DFT results

| compound | symmetry | method | remark | T$_{N}$ (without 4f moments) [K] | molecular-field ordering temperature without the contribution of the 4f moments [K] | paramagnetic Curie temperature θ$_{p}$ with 4f moments omitted [K] | width of the magnon spectrum [meV] | largest spin-wave velocity [km/s] |
|---|---|---|---|---|---|---|---|---|
| Mn$_{2}$Pr$_{2}$O$_{3}$Se$_{2}$ | I4/mmm | r2SCAN meta-GGA | - | 170 | 558 | -954 | 56 | 16 |
| CoDySi | Pnma | r2SCAN meta-GGA | The state that began with all its spins parallel has moments of quite other sizes, and lies 31 meV per spin above this order in r2SCAN, which is far less than in the model. So its spins don't follow the model, and none of these values can be relied on | 234 | 311 | -253 | 355 | 94 |